r²SCAN+U gives kröhnkite-type Na₂Mn(SO₄)₂·2H₂O a magnetic moment of 0.00 μB per formula unit.